DFT results

WGaSi (space group P3₂12, trigonal) by r²SCAN => unit-cell volume 128.0 Å³, number of formula units Z 3, volume per atom 14.22 Å³
yttrium(III) fluoride (space group P3̄c1, trigonal) by r²SCAN => unit cell volume 275.5 Å³, number of atoms in the cell 24
Mg₄La₄Li₃CdIn₄ (space group P4̄3m, cubic) by PET-OMat-S (machine-learned potential) => volume of the unit cell (Z = 1) 411.0 Å³, volume per atom 25.69 Å³
PbZnS₂ (space group R3̄m, rhombohedral) by GGA-PBEsol => volume of the conventional unit cell (hexagonal axes, Z = 3) 244.2 Å³
L12 PtNi3 (space group Pm-3m) by GGA-PBEsol => cell volume V 46.65 Å³, number of atoms in the cell 4
PaBO₄ (space group I4₁/amd, tetragonal) by r²SCAN => volume of the conventional unit cell 262.8 Å³, number of atoms in the cell 24
Ag4InSn (space group Amm2) by r²SCAN => conventional cell volume (12 atoms) 232.0 Å³, volume per atom 19.34 Å³
GdHf₆TaO₁₆ (space group P1, triclinic) by r²SCAN => unit cell volume 282.2 Å³, number of atoms in the cell 24
Pt₂AgIn (space group P4/mmm, tetragonal) by GGA-PBEsol => volume of the conventional unit cell (4 atoms) 65.77 Å³
CdCo₄O₅ (space group I4̄m2, tetragonal) by GGA-PBEsol => unit cell volume 233.9 Å³, number of atoms in the cell 20
SrTi₃O₇ (space group P2₁/m, monoclinic) by GGA-PBEsol => volume of the unit cell (22 atoms) 265.7 Å³
CdAgBi (space group P6₃mc, hexagonal) by PET-OMAD-S (machine-learned potential) => unit cell volume (Z = 2) 148.2 Å³
LiAlCo₄Se₈ (space group F4̄3m, cubic) by r²SCAN => unit-cell volume 1046 Å³, number of formula units Z 4
CsNa2I3 (space group P-3m1) by GGA-PBEsol => volume of the conventional unit cell 235.7 Å³, number of atoms in the cell 6
CsAuHgTe2 (space group Cmme) by GGA-PBEsol => volume of the unit cell (Z = 4) 718.2 Å³
tungsten mononitride (space group P6₃mc, hexagonal) by PET-OMat-S (machine-learned potential) => unit-cell volume (Z = 2) 47.79 Å³, volume per atom 11.95 Å³